Computed values

According to PET-MAD-S 1.6 (machine-learned potential), rhombohedral Ga2AlB2As5 in #160 has a unit cell volume (hexagonal axes, Z = 6) of 1141 Å³.
According to r²SCAN+rVV10, monoclinic TlAuI3 in #12 has a cell volume (Z = 4) of 752.6 Å³ and a volume per atom of 37.63 Å³.
At the r2SCAN meta-GGA level, triclinic CuWO4 shows a unit cell volume of 133.6 Å³ and a number of formula units Z of 2.
According to r2SCAN meta-GGA, monoclinic K2HfCl2F4 in #12 has a unit cell volume of 367.9 Å³ and a number of formula units Z of 2.
According to r2SCAN meta-GGA, orthorhombic Cr2FeCo3Ga2C2 in #69 has a volume of the conventional unit cell of 435.9 Å³ and a number of formula units Z of 4.
At the r2SCAN meta-GGA level, tetragonal AuAsO4 in #82 shows a conventional cell volume of 162.8 Å³ and a number of formula units Z of 2.
At the MACE-MPA-0 (machine-learned potential) level, Sn2GeSiO8 in C2 shows a unit cell volume of 436.5 Å³ and a number of formula units Z of 2.
At the r2SCAN meta-GGA level, tetragonal CaAu2P4 in #139 shows a unit cell volume (14 atoms) of 292.4 Å³.
According to r²SCAN+rVV10, orthorhombic CuMg2GaS4 in #31 has a unit-cell volume (16 atoms) of 326.9 Å³ and a volume per atom of 20.43 Å³.
According to r2SCAN meta-GGA, rhombohedral BaCaZn17 in #160 has a unit cell volume (hexagonal axes, Z = 3) of 949.0 Å³.
At the r2SCAN meta-GGA level, rhombohedral SrCa2V2O8 in #148 shows a unit cell volume (hexagonal axes) of 509.0 Å³, a number of atoms in the cell of 39 and a volume per atom of 13.05 Å³.
At the r²SCAN+SOC level, tetragonal Mg2Pd in #139 shows a unit cell volume (Z = 2) of 106.3 Å³.
According to EAM (force field), cubic AlCo3 in #221 has a unit cell volume (4 atoms) of 39.19 Å³.
At the r²SCAN+rVV10 level, Zr2Cu in I4/mmm shows a unit cell volume of 114.7 Å³ and a number of atoms in the cell of 6.
According to PET-OMat-S (machine-learned potential), monoclinic WMoRuCo5 in #5 has a cell volume of 577.0 Å³ and a number of atoms in the cell of 48.
According to r2SCAN meta-GGA, SmNi2As2 in I4/mmm has a unit-cell volume (Z = 2) of 162.8 Å³ and a volume per atom of 16.28 Å³.